Computed values

| Formula | Space group | Theory | Result |
|---|---|---|---|
| YIrTe | F-43m | r²SCAN | cell volume (Z = 4) 278.4 Å³ |
| mullite-type SmMn2O5 | - | r2SCAN+U | cell volume (32 atoms) 363.2 Å³ |
| NaBa3Nd8Pd4O20 | I4 | r²SCAN | cell volume 1079 Å³; number of atoms in the cell 72 |
| Cd2HgS2Se | Imm2 | Stillinger-Weber (force field) | cell volume 310.5 Å³; number of formula units Z 2 |
| demicheleite-(I) (BiSI) | - | r2SCAN+rVV10 | cell volume 372.0 Å³; number of formula units Z 4 |
| Ta2ZnAl | Amm2 | BEEF-vdW | cell volume (Z = 2) 132.8 Å³ |
| YNbO4 | P-4m2 | SevenNet-0 (machine-learned potential) | cell volume 69.98 Å³; number of formula units Z 1; volume per atom 11.66 Å³ |
| La10OSe14 | I41/acd | PBE0 | cell volume 5364 Å³; number of formula units Z 8 |